Computed values

formula & symmetry & method & result \\
\hline
Pt₂Ni & No. 139 & DFT-r2SCAN & volume of the conventional unit cell (6 atoms) 83.25 Å³ \\
Zr₂Ti₂VN₅ & No. 160 & DFT-PBEsol & unit cell volume (hexagonal axes) 303.9 Å³; number of formula units Z 3 \\
CsSc₁₃Hf₆S₃₂ & No. 10 & r2SCAN+rVV10 & unit cell volume (52 atoms) 1340 Å³ \\
BaSrHfTiO₆ & No. 47 & DFT-PBE & unit cell volume 136.6 Å³; number of formula units Z 1 \\
Ti₃Re₄Si & No. 47 & DFT-r2SCAN & unit cell volume (Z = 1) 116.3 Å³ \\
YGe₃ & No. 221 & DFT (LDA) & cell volume 74.82 Å³; number of formula units Z 1; volume per atom 18.70 Å³ \\
Ti15NbN16 & Im-3m & DFT-r2SCAN & unit cell volume 611.8 Å³; number of formula units Z 2 \\
HfZrAsN & R3m & DFT-HSE06 & unit-cell volume (hexagonal axes, 12 atoms) 185.4 Å³ \\
Mg3Zn5SSe7 & Pm & PET-OMat-S (machine-learned potential) & cell volume V 390.1 Å³; number of formula units Z 1; volume per atom 24.38 Å³ \\
Nb₁₀CrRe & No. 139 & DFT-r2SCAN & cell volume (24 atoms) 411.9 Å³ \\
W₇Cu & No. 12 & DFT-PBEsol & cell volume V (16 atoms) 244.8 Å³ \\
CoAl₂Se₄ & No. 33 & r2SCAN+rVV10 & volume of the conventional unit cell (28 atoms) 658.8 Å³ \\